Computed values

Calculations on NaMgHg2 (P4/mmm) with r²SCAN yield a volume of the unit cell of 90.36 Å³ and a number of atoms in the cell of 4.
With MACE-MPA-0 (machine-learned potential), we obtain for trigonal Mg2TiO4 (P-3m1) a unit cell volume (14 atoms) of 164.1 Å³.
Calculations on Y4Zr4N7 (P2/m) with r²SCAN yield a unit cell volume (Z = 1) of 212.7 Å³ and a volume per atom of 14.18 Å³.
Calculations on triclinic Hf8Ti15OsO48 (P1) with r²SCAN yield a unit-cell volume (Z = 1) of 828.0 Å³.
Calculations on TiFeH (Pmma) with PET-OMat-S (machine-learned potential) yield a unit cell volume (6 atoms) of 56.52 Å³.
Calculations on tetragonal ZnCdTe2 (P-4m2) with Stillinger-Weber (force field) yield a unit cell volume of 124.2 Å³, a number of formula units Z of 1 and a volume per atom of 31.05 Å³.
Calculations on tetragonal YMnSi (P4/nmm) with r²SCAN yield a unit cell volume of 115.9 Å³, a number of formula units Z of 2 and a volume per atom of 19.32 Å³.
With r2SCAN+rVV10, we obtain for tetragonal ordered GaSb0.75As0.25 (I-42m) a volume of the conventional unit cell (16 atoms) of 429.8 Å³.
Calculations on triclinic BeZnSiGeAs4 (P1) with r²SCAN yield a unit-cell volume of 496.1 Å³ and a number of atoms in the cell of 24.
Calculations on orthorhombic NO3Br (P212121) with r2SCAN+D4 yield a volume of the conventional unit cell (Z = 4) of 317.0 Å³ and a volume per atom of 15.85 Å³.
With MACE-MPA-0 (machine-learned potential), we obtain for tetragonal NbNi2Al5 (I4/mmm) a conventional cell volume (16 atoms) of 221.5 Å³.
Calculations on SnZnS2 (P-6m2) with vdW-DF-cx yield a cell volume (Z = 2) of 214.4 Å³.
With r²SCAN, we obtain for Ba8ZrTi7O24 (I4mm) a unit cell volume of 1054 Å³ and a number of atoms in the cell of 80.
With GGA-PBEsol, we obtain for alpha-Sr2VO4 (I4/mmm) a unit cell volume of 179.5 Å³, a number of formula units Z of 2 and a volume per atom of 12.82 Å³.
Calculations on orthorhombic Be2HfZrTe2 (Amm2) with r2SCAN+rVV10 yield a unit-cell volume of 242.8 Å³ and a number of atoms in the cell of 12.
Calculations on tetragonal InBiTa2O8 (I-4) with HSE yield a unit cell volume of 297.2 Å³, a number of formula units Z of 2 and a volume per atom of 12.38 Å³.
With HSEsol, we obtain for rhombohedral BiI3 (R-3) a unit-cell volume (hexagonal axes, Z = 6) of 1052 Å³.
Calculations on monoclinic Rb2SnHg2Te4 (C2/m) with HSEsol yield a cell volume V of 632.6 Å³ and a number of atoms in the cell of 18.
Calculations on orthorhombic ordered Ge0.25Si0.75 (Cmcm) with r²SCAN yield a unit cell volume (16 atoms) of 331.0 Å³.
Calculations on monoclinic Be2MgZn2O5 (Cm) with GGA-PBEsol yield a unit-cell volume of 191.6 Å³, a number of formula units Z of 2 and a volume per atom of 9.582 Å³.
Calculations on rhombohedral WSTe (R3m) with PET-MAD-S 1.6+D3(BJ) (machine-learned potential) yield a conventional cell volume (hexagonal axes) of 190.1 Å³ and a number of formula units Z of 3.
With r2SCAN+rVV10, we obtain for orthorhombic BaCaCdBi2 (Cmc21) a cell volume V of 687.6 Å³ and a number of atoms in the cell of 20.
Calculations on Cu3SbSe3 (Pnma) with AM05 yield a cell volume V of 563.6 Å³, a number of atoms in the cell of 28 and a volume per atom of 20.13 Å³.
Calculations on monoclinic Tm2O3 (C2/m) with r²SCAN yield a cell volume of 387.3 Å³ and a number of atoms in the cell of 30.